At the GGA-PBEsol level, Nb3TiC4 in Pm-3m, no. 221 (lattice fixed to that of Nb3CrC4) shows a lowest optical phonon at the zone centre (negative if imaginary) of 223.8 cm⁻¹.
At the PET-OMAD-S (machine-learned potential) level, Hg3BeS4 in I-42m, no. 121 ((001) biaxial strain, ε = -0.5%) shows a lowest optical phonon at the zone centre (negative if imaginary) of 32.44 cm⁻¹.
According to PET-OMat-S (machine-learned potential), CuMoTi2 in Fm-3m, no. 225 has a lowest optical phonon at the zone centre (negative if imaginary) of 179.4 cm⁻¹.
At the r²SCAN level, half-Heusler PtTiGe (12 GPa) shows a lowest optical phonon at the zone centre (negative if imaginary) of 221.7 cm⁻¹, a mean lattice thermal conductivity at 300 K of 40.39 W/(m K) and a mean lattice thermal conductivity at 300 K with a single isotope of each element of 41.72 W/(m K).
At the r²SCAN level, Rh3Ti2Y in P4/mmm, no. 123 shows a lowest optical phonon at the zone centre (negative if imaginary) of 70.63 cm⁻¹.
At the MACE-MPA-0 (machine-learned potential) level, Cu2Mg2Ba in I4/mmm, no. 139 (lattice fixed to that of CaMg2Cu2) shows a lowest optical phonon at the zone centre (negative if imaginary) of 110.1 cm⁻¹.
According to GGA-PBEsol, 2H-YCuO2 in P63/mmc has a lowest optical phonon at the zone centre (negative if imaginary) of 36.12 cm⁻¹, a mean lattice thermal conductivity at 300 K of 16.97 W/(m K), a lattice thermal conductivity across the c axis at 300 K of 15.59 W/(m K), a lattice thermal conductivity along the c axis at 300 K of 19.74 W/(m K) and a mean lattice thermal conductivity at 300 K with a single isotope of each element of 17.22 W/(m K).
At the MACE-MPA-0 (machine-learned potential) level, Cu3Ti in P63/mmc, no. 194 shows a lowest optical phonon at the zone centre (negative if imaginary) of 61.90 cm⁻¹.
According to r²SCAN, Ni3Ge in P63/mmc, no. 194 (under uniaxial strain of -2.4% in the [1-100] direction) has a lowest optical phonon at the zone centre (negative if imaginary) of 52.87 cm⁻¹.
According to GGA-PBEsol, AgAuZr2 in Cmmm, no. 65 (lattice fixed to that of Zr2AuZn) has a lowest optical phonon at the zone centre (negative if imaginary) of 87.60 cm⁻¹.
According to GGA-PBEsol, AgLaSi2 in Cmcm, no. 63 has a lowest optical phonon at the zone centre (negative if imaginary) of 90.64 cm⁻¹.
According to DFT-LDA, antiperovskite Sr3PbO in Pm-3m has a lowest optical phonon at the zone centre (negative if imaginary) of 77.22 cm⁻¹.
At the PET-MAD-S 1.6 (machine-learned potential) level, GeSi7C2 in R3m, no. 160 (biaxially strained by -3% in the (0001) plane, cell otherwise fixed) shows a lowest optical phonon at the zone centre (negative if imaginary) of 77.10 cm⁻¹.
According to GFN1-xTB (tight binding), W3S8O in Cmmm (at 8 GPa) has a lowest optical phonon at the zone centre (negative if imaginary) of -479.6 cm⁻¹.
At the GGA-PBEsol level, Ni5Ti in Cmmm, no. 65 shows a lowest optical phonon at the zone centre (negative if imaginary) of 186.8 cm⁻¹.
According to GGA-PBEsol, HgPb2ZnS4 in P-42m, no. 111 (lattice fixed to that of ZnCd2HgS4) has a lowest optical phonon at the zone centre (negative if imaginary) of -81.69 cm⁻¹.
According to PET-OMat-S (machine-learned potential), Bi3Tl3Se2STe3 in Cm has a lowest optical phonon at the zone centre (negative if imaginary) of 28.21 cm⁻¹.
At the r²SCAN level, Zn3CdTe4 in P-4m2, no. 115 ((001) biaxial strain, ε = -1.6%) shows a lowest optical phonon at the zone centre (negative if imaginary) of 36.73 cm⁻¹, a mean electronic relative permittivity of 7.800 and a long-wavelength refractive index (mean over directions) of 2.793.
At the PET-OMat-S (machine-learned potential) level, ZnCd4SeTe4 in R3m, no. 160 shows a lowest optical phonon at the zone centre (negative if imaginary) of 21.39 cm⁻¹.
At the r²SCAN level, magnesium orthogermanate in Imma, no. 74 shows a lowest optical phonon at the zone centre (negative if imaginary) of 155.1 cm⁻¹, a mean lattice thermal conductivity at 300 K of 20.16 W/(m K) and a mean lattice thermal conductivity at 300 K with a single isotope of each element of 20.62 W/(m K).
At the GGA-PBEsol level, ZnPb4S3Se2 in I4mm, no. 107 shows a lowest optical phonon at the zone centre (negative if imaginary) of -108.4 cm⁻¹.
At the PET-MAD-S 1.6 (machine-learned potential) level, IrAgS4 in P2/m shows a lowest optical phonon at the zone centre (negative if imaginary) of 78.65 cm⁻¹.
At the r²SCAN level, Sn2Co2ZrLa in P-3m1, no. 164 shows a lowest optical phonon at the zone centre (negative if imaginary) of 101.9 cm⁻¹.
According to GGA-PBEsol, Ga2SiO5 in Cmcm, no. 63 has a lowest optical phonon at the zone centre (negative if imaginary) of 60.83 cm⁻¹.